W-Ru-Ti compound W₃Ru₄Ti [#139]
functional: OFR2
cell volume V: 234.2 Å³
number of formula units Z: 2

zirconium copper germanide (ZrCuGe₂) [#129]
functional: HSE06
cell volume V: 131.8 Å³
number of formula units Z: 2

lanthanum cobalt nitride (LaCoN₃) [#12]
functional: r²SCAN
cell volume V (20 atoms): 314.2 Å³

NiBe₁₆Si₁₆As₃₂ [#3]
functional: r²SCAN
cell volume V: 1216 Å³
number of formula units Z: 1

Hg-Ga compound Hg₃Ga [#221]
functional: r²SCAN
cell volume V: 95.52 Å³
number of formula units Z: 1

Fe-Cu-Pt-Ni compound FeCu₅PtNi [#38]
functional: EAM (force field)
cell volume V (16 atoms): 186.9 Å³

Hf-Ru-Ga compound HfRu₂Ga [#123]
functional: mBEEF
cell volume V (Z = 1): 59.21 Å³

Y3Pd2 [P4/mbm]
functional: r²SCAN
cell volume V (Z = 2): 241.0 Å³